1. triclinic C3H9ClN4O7 (space group P-1, triclinic): r2SCAN+rVV10 shifted to the HSE06 gap lowest photon energy with direct absorption coefficient α_dir ≥ 1 μm⁻¹ 3.90 eV, calculated blueshift of the absorption onset from the bandgap 0.04 eV, lowest photon energy with direct absorption coefficient α_dir ≥ 10 μm⁻¹ 5.14 eV, direct absorption coefficient at 589 nm 0.00 per μm, ideal solar cell efficiency for a 0.5 μm thick absorber with direct absorption only 0.1 %
2. Ca3Mn2Ge3O12 garnet (space group I41/a, tetragonal): r2SCAN+U shifted to the HSE06 gap lowest photon energy with direct absorption coefficient α_dir ≥ 1 μm⁻¹ 2.87 eV, calculated blueshift of the absorption onset from the bandgap 0.00 eV, lowest photon energy with direct absorption coefficient α_dir ≥ 10 μm⁻¹ 2.99 eV, direct absorption coefficient at 589 nm 0.00 per μm, ideal solar cell efficiency for a 0.5 μm thick absorber with direct absorption only 4.2 %
3. monoclinic Zn(H2PO2)2·H2O (space group P21/c, monoclinic): r2SCAN shifted to the HSE06 gap lowest photon energy with direct absorption coefficient α_dir ≥ 1 μm⁻¹ 7.01 eV, calculated blueshift of the absorption onset from the bandgap 0.26 eV, lowest photon energy with direct absorption coefficient α_dir ≥ 10 μm⁻¹ 7.75 eV, direct absorption coefficient at 589 nm 0.00 per μm, ideal solar cell efficiency for a 0.5 μm thick absorber with direct absorption only 0.0 %
4. Rb2MnV2O7 (space group P42/mnm): r2SCAN+U shifted to the HSE06 gap lowest photon energy with direct absorption coefficient α_dir ≥ 1 μm⁻¹ 3.77 eV, calculated blueshift of the absorption onset from the bandgap 0.00 eV, lowest photon energy with direct absorption coefficient α_dir ≥ 10 μm⁻¹ 3.78 eV, direct absorption coefficient at 589 nm 0.00 per μm, ideal solar cell efficiency for a 0.5 μm thick absorber with direct absorption only 0.3 %
5. hexagonal ZnSrOSe (space group P63mc, hexagonal): r2SCAN shifted to the HSE06 gap lowest photon energy with direct absorption coefficient α_dir ≥ 1 μm⁻¹ 3.21 eV, calculated blueshift of the absorption onset from the bandgap 0.02 eV, lowest photon energy with direct absorption coefficient α_dir ≥ 10 μm⁻¹ 3.86 eV, direct absorption coefficient at 589 nm 0.00 per μm, ideal solar cell efficiency for a 0.5 μm thick absorber with direct absorption only 2.7 %
6. monoclinic Rb2Sb4O11 (space group C2/m, monoclinic): r2SCAN shifted to the HSE06 gap lowest photon energy with direct absorption coefficient α_dir ≥ 1 μm⁻¹ 4.40 eV, calculated blueshift of the absorption onset from the bandgap 0.54 eV, lowest photon energy with direct absorption coefficient α_dir ≥ 10 μm⁻¹ 5.10 eV, direct absorption coefficient at 589 nm 0.00 per μm, ideal solar cell efficiency for a 0.5 μm thick absorber with direct absorption only 0.0 %
7. monoclinic Ag3TlNa2Cl6 (space group C2/m, monoclinic): r2SCAN+rVV10 shifted to the HSE06 gap lowest photon energy with direct absorption coefficient α_dir ≥ 1 μm⁻¹ 3.97 eV, calculated blueshift of the absorption onset from the bandgap 0.47 eV, lowest photon energy with direct absorption coefficient α_dir ≥ 10 μm⁻¹ 4.41 eV, direct absorption coefficient at 589 nm 0.00 per μm, ideal solar cell efficiency for a 0.5 μm thick absorber with direct absorption only 0.0 %
8. ReSi2O3(PO4)3 (space group P-1): r2SCAN shifted to the HSE06 gap lowest photon energy with direct absorption coefficient α_dir ≥ 1 μm⁻¹ 3.80 eV, calculated blueshift of the absorption onset from the bandgap 0.06 eV, lowest photon energy with direct absorption coefficient α_dir ≥ 10 μm⁻¹ 4.61 eV, direct absorption coefficient at 589 nm 0.00 per μm, ideal solar cell efficiency for a 0.5 μm thick absorber with direct absorption only 0.2 %
9. monoclinic ScMnF5 (space group C2/c, monoclinic): r2SCAN+U shifted to the HSE06 gap lowest photon energy with direct absorption coefficient α_dir ≥ 1 μm⁻¹ 5.93 eV, calculated blueshift of the absorption onset from the bandgap 0.08 eV, lowest photon energy with direct absorption coefficient α_dir ≥ 10 μm⁻¹ 6.04 eV, direct absorption coefficient at 589 nm 0.00 per μm, ideal solar cell efficiency for a 0.5 μm thick absorber with direct absorption only 0.0 %
10. monoclinic MnCaAs2O7 (space group P21/c, monoclinic): r2SCAN+U shifted to the HSE06 gap lowest photon energy with direct absorption coefficient α_dir ≥ 1 μm⁻¹ 4.56 eV, calculated blueshift of the absorption onset from the bandgap 0.96 eV, lowest photon energy with direct absorption coefficient α_dir ≥ 10 μm⁻¹ 5.82 eV, direct absorption coefficient at 589 nm 0.00 per μm, ideal solar cell efficiency for a 0.5 μm thick absorber with direct absorption only 0.1 %
11. RbLa2NbO6 (space group C2/m): r2SCAN shifted to the HSE06 gap lowest photon energy with direct absorption coefficient α_dir ≥ 1 μm⁻¹ 5.55 eV, calculated blueshift of the absorption onset from the bandgap 0.28 eV, lowest photon energy with direct absorption coefficient α_dir ≥ 10 μm⁻¹ 5.71 eV, direct absorption coefficient at 589 nm 0.00 per μm, ideal solar cell efficiency for a 0.5 μm thick absorber with direct absorption only 0.0 %
12. monoclinic C7H7NO2S (space group P21/c, monoclinic): r2SCAN+rVV10 shifted to the HSE06 gap lowest photon energy with direct absorption coefficient α_dir ≥ 1 μm⁻¹ 2.81 eV, calculated blueshift of the absorption onset from the bandgap 0.01 eV, lowest photon energy with direct absorption coefficient α_dir ≥ 10 μm⁻¹ 2.81 eV, direct absorption coefficient at 589 nm 0.00 per μm